When a hydrogen interstitial defect paired with a substitutional sodium impurity at the calcium site in fluorite CaF₂ is calculated with DFT-r2SCAN, the metastable transition level above valence band (0/-1) is 6.09 eV and the metastable transition level above valence band (-1/-2) is 5.08 eV.
We ran DFT-r2SCAN on FeCo₃ (I4/mmm) and found that its colour CIELAB (L*) is 84, its colour CIELAB (a*) is -2, its colour CIELAB (b*) is 7 and its colour CIELAB (C*) is 7.
When Er2O2Se (P-3m1) (at 600 K) is calculated with DFT-r2SCAN, the frequency below which heat is carried in 100 nm grains (50%) is 92 cm-1 and the frequency below which heat is carried in 100 nm grains (90%) is 154 cm-1.
When Na₂WO₂F₄ (C2/m) is calculated with DFT-PBEsol, the lowest optical phonon at the zone centre (negative if imaginary) is -110.9 cm⁻¹, the mean electronic relative permittivity is 2.374 and the long-wavelength refractive index (mean over directions) is 1.541.
When Y2AgBiO6 (R3) is calculated with DFT-r2SCAN, the energy above hull is 82 meV/atom, the cohesive energy is 5.30 eV/atom, the density is 6.63 g/cm³ and the formation energy with spin-orbit coupling is -2.208 eV/atom.
We ran DFT-PBEsol on Ni₂AuIn₃ (Cmmm) and found that its energy of formation is -0.21 eV per atom.
When a hydrogen interstitial defect in Ga₅P₃Se₃ (Pmm2) is calculated with DD-RSH-CAM, the transition level above valence band (+1/-1) is 1.50 eV and the transition level below conduction band (+1/-1) is 0.30 eV.
When Ni₂PdF₆ (P3̄1m) (at 300 K) is calculated with r2SCAN+U, the cubic forces at classical thermal displacements percent of harmonic is 21, the four phonon percent of heat carrying phonons scattering is 7 and the tunnelling percent of conductivity is 2.
We ran HSE06 + SOC on holes in C10H12O14Y2 (P-1) (remark: The holes are so heavy that they may hop rather than move in bands, which the calculation assumes) and found that its Seebeck coefficient at 300 K (doping 1e+18 per cm³) is 678 μV/K, its Seebeck coefficient at 300 K (doping 1e+19 per cm³) is 479 μV/K, its Seebeck coefficient at 300 K (doping 1e+20 per cm³) is 282 μV/K and its Seebeck coefficient at 300 K (doping 1e+21 per cm³) is 88 μV/K.
When Au on InAlAs2(110) is calculated with r2SCAN with HSE06 band edges (remark: this method failed a lab check: a barrier's change between two contacts on one III–V crystal; this method failed a lab check: a barrier's change between two nitrides or other such compounds on Si or Ge), the electron barrier is 0.734 eV and the hole barrier is 0.626 eV.
When SiC (Imm2) (at 2 GPa) is calculated with DFT-HSE06, the calculated smallest direct gap is 2.476 eV. In experiments on SiC (3C, F-43m) at ambient pressure, the smallest direct gap is 5.8 eV (X5v-X1c critical point transition, assigned with band calculation, reflectivity).
We ran DFT-r2SCAN on La₂Au₇Al₃ (P2/m) and found that its field gradient Vzz (La) is 9.85 ×10²¹ V/m², its field gradient's asymmetry (La) is 0.19, its quadrupole coupling size (La) is 49.1 MHz and its highest NQR line (La) is 10.5 MHz.
We ran DFT-r2SCAN on Y₄AuCSb (Cmcm) and found that its permittivity at 633 nm (ε1) is 6.1 and its permittivity at 633 nm (ε2) is 12.
When ZnGaAl₂ (P6₃/mmc) is calculated with DFT-r2SCAN, the colour CIELAB (L*) is 96, the colour CIELAB (a*) is 0.00, the colour CIELAB (b*) is 0.00 and the colour CIELAB (C*) is 0.00.
We ran r2SCAN+SOC on a substitutional zirconium impurity at the hafnium site in HfNi₂Si₂ (P4/nmm) (1 in 8) and found that its density of states within about 0.4 eV of the Fermi level is 0.426 states/eV per atom.
We ran DFT-r2SCAN on glassy Zr-P-Ta-Cu (20 at.% P, 19 at.% Ta and 10 at.% Cu, balance Zr) (remark: a learned potential made the glass; not converged) and found that its thermopower at 300 K is 1.1 μV/K.
When mobile holes (h⁺) in Ba₂BiScO₆ (Fm3̄m) is calculated with r2SCAN + SOC, the Seebeck coefficient at 300 K (doping 1e+18 per cm³) is 741 μV/K, the Seebeck coefficient at 300 K (doping 1e+19 per cm³) is 543 μV/K, the Seebeck coefficient at 300 K (doping 1e+20 per cm³) is 346 μV/K and the Seebeck coefficient at 300 K (doping 1e+21 per cm³) is 158 μV/K.
We ran PBEsol+DMFT at 600 K with a fixed double counting on NiAs-type FeSb and found that its magnetic ions' share of the states at the poorer edge of the gap by DMFT, taken as 0 if there is no gap or a wide band sets it is 0.00 %.
When a film of zirconium disulfide (0001) on magnesium germanide (110) is calculated with r2SCAN+rVV10 with HSE06 band edges, the valence offset (film less substrate) is -1.06 eV and the conduction offset (film less substrate) is 0.189 eV.
When a substitutional lithium impurity at the beryllium site paired with a substitutional boron impurity at the beryllium site in alpha-BeO is calculated with DFT-HSE06, the binding energy (positive if they attract) (B_Be(+1) + Li_Be(0) → B_Be–Li_Be(+1)) is 0.26 eV, the binding energy (positive if they attract) (B_Be(+1) + Li_Be(-1) → B_Be–Li_Be(0)) is 0.83 eV and the binding energy (positive if they attract) (B_Be(-1) + Li_Be(-1) → B_Be–Li_Be(-2)) is -0.21 eV.
When CsCrP₂O₇ (P2₁/c) is calculated with r2SCAN+U, the largest spin moment within a sphere is 2.42 μB and the best other order less best altermagnet is -0.8 meV per magnetic atom.
We ran DFT-r2SCAN on AgZnAsO₄ (I4̄) and found that its percent change of axes for 1 percent of volume (a) is -0.03 and its percent change of axes for 1 percent of volume (c) is 1.06.
When Zr₆Pt₇Ga₁₆ (Fm3̄m) is calculated with DFT-r2SCAN, the absorption of a small sphere in water (400 to 700 nm) is 11 μm²/μm³ and the absorption of a small sphere in water (700 to 1350 nm) is 4.6 μm²/μm³.
We ran r2SCAN+rVV10 on Ca₂In₂Bi₃ (C2/m) and found that its unscreened plasma energy of free electrons is 3.02 eV, its least unscreened plasma energy over polarisations is 0.82 eV, its lowest plasmon is 12.48 eV, its sunlight absorbed by an opaque piece is 52 %, its daylight through a 10 nm film is 17 % and its width of hyperbolic range is 0.43 eV.
When Tl3NbO4 (Imm2) is calculated with DFT-r2SCAN, the electrons per atom (filled shells, O 2p) is 4.8 and the band centre from the valence band top (filled shells, O 2p) is -2.32 eV.
We ran evGW0@r2SCAN on roquesite (CuInS₂) and found that its calculated band gap is 0.52 eV. When CuInS2 (I-42d) is measured, the band gap is 1.55 eV (chalcopyrite, direct).
When SrCa2GaO (P4/mmm) is calculated with DFT-r2SCAN, the states at the Fermi level is 0.57 per eV per atom.
When Ti₂In (I4/mmm) is calculated with DFT-HSE06, the volume is 18.2 Å³ per atom.
When antisite nitrogen on the sulfur sublattice in Ca(SCN)₂ (C2/c) is calculated with r2SCAN with HSE06 band edges, the emission width at 300 K (electron capture at charge 0) is 0.58 eV.
When zinc indium silicon oxide glass (In/(Zn+In+Si) = 0.29, Si/(Zn+In+Si) = 0.05) is calculated with r2SCAN with HSE06's shift (remark: a learned potential made the glass), the refractive index at 633 nm is 2.088.
We ran DFT-r2SCAN on Pd₂Au₃In₂ (C2/m) and found that its shear modulus is 29.7 GPa, its Young's modulus is 83.0 GPa, its Poisson ratio is 0.40, its density is 13.9 g/cm³, its hydrostatic bulk modulus is 133 GPa and its universal anisotropy index is 0.97.
We ran r2SCAN+rVV10 on Rb₃UNp₂S₆ (C2/m) and found that its electron density of states mass is 0.61 m_e, its effective density of conduction states at 300 K is 1.2e+19 per cm³, its distance to the next conduction band of its spin is 0.39 eV, its distance to the conduction bottom of the other spin is 0.48 eV, its hole mass is 2.9 m_e and its hole density of states mass is 5.6 m_e.